amorphous Si0.35N0.4H0.25 (ρ = 2.062 g/cm³) by r²SCAN+rVV10 (remark: a learned potential made the glass) -> pressure -1.8 GPa
amorphous H37B36Si27 at 2.069 g/cm³ by r²SCAN+rVV10 (remark: a learned potential made the glass) -> pressure 7.2 GPa